DFT results

According to r2SCAN+rVV10, Cu2SnS3 (dicopper tin trisulfide) (space group C2) has a cell volume V of 712.1 Å³ and a number of formula units Z of 6.

At the PBEsol level, SrZnO2 (strontium zinc oxide) (space group R-3m) shows a cell volume V (hexagonal axes, 12 atoms) of 222.9 Å³.

At the r2SCAN level, Ba2CrZn2As2O2 (space group I4/mmm) shows a cell volume V of 345.8 Å³, a number of atoms in the cell of 18 and a volume per atom of 19.21 Å³.

According to LDA, YBiSSe2 (space group R3m) has a cell volume V (hexagonal axes) of 387.2 Å³, a number of atoms in the cell of 15 and a volume per atom of 25.81 Å³.

At the HSE06 level, Zn2SnGeAs4 (space group I-4) shows a cell volume V of 384.2 Å³, a number of atoms in the cell of 16 and a volume per atom of 24.01 Å³.

At the r2SCAN+rVV10 level, ThAl (space group Cmcm) shows a cell volume V (8 atoms) of 213.8 Å³.

According to r2SCAN, CsNbMoO6 (space group Cc) has a cell volume V of 572.4 Å³ and a number of formula units Z of 4.

At the PBEsol level, LaAu2Ga2 (space group I4/mmm) shows a cell volume V (Z = 2) of 203.4 Å³.

At the r2SCAN+rVV10 level, Sc2O2Se (space group P-3m1) shows a cell volume V (5 atoms) of 71.00 Å³.

According to rev-vdW-DF2, Cs3Ag2Br (space group P4/mmm) has a cell volume V of 259.0 Å³, a number of formula units Z of 1 and a volume per atom of 43.17 Å³.

At the PET-OMAD-S (machine-learned potential) level, Y2AlSc4N7 (space group C2/m) shows a cell volume V of 328.2 Å³ and a number of formula units Z of 2.

At the r2SCAN level, InSb (indium antimonide) shows a cell volume V of 282.0 Å³, a number of atoms in the cell of 8 and a volume per atom of 35.25 Å³.

According to r2SCAN, Lu2Sn2O7 (space group Fd-3m) has a cell volume V of 1096 Å³ and a number of formula units Z of 8.

At the r2SCAN+rVV10 level, K3Pb2Sn4H3 (space group P31m) shows a cell volume V (12 atoms) of 339.4 Å³.

According to r2SCAN+rVV10, Li2In4S5 (space group P-3m1) has a cell volume V (11 atoms) of 260.4 Å³.

At the MACE-MPA-0 (machine-learned potential) level, fcc indium shows a cell volume V of 108.8 Å³, a number of atoms in the cell of 4 and a volume per atom of 27.21 Å³.

At the PET-OMAD-S (machine-learned potential) level, SnS3 (space group P4/nmm) shows a cell volume V (8 atoms) of 168.1 Å³.

At the LDA level, cubic zirconium trialuminide shows a cell volume V (4 atoms) of 66.16 Å³ and a volume per atom of 16.54 Å³.

According to r2SCAN, Cd2Zn3S2Se3 (space group Imm2) has a cell volume V of 473.1 Å³ and a number of formula units Z of 2.

According to HISS, TlBiSe2 (thallium bismuth selenide) (space group R3m) has a cell volume V (hexagonal axes, Z = 3) of 361.7 Å³.

At the BEEF-vdW level, Sc4As3S (space group Cmmm) shows a cell volume V (16 atoms) of 321.9 Å³ and a volume per atom of 20.12 Å³.

According to optB88-vdW, AuCu3-type YSn3 (space group Pm-3m) has a cell volume V (4 atoms) of 109.6 Å³.

At the PBEsol level, SrCaPb2O6 (space group P4/mmm) shows a cell volume V of 148.9 Å³ and a number of formula units Z of 1.

According to r2SCAN, Nb4ZnGaC2 (space group P-6m2) has a cell volume V of 116.2 Å³ and a number of atoms in the cell of 8.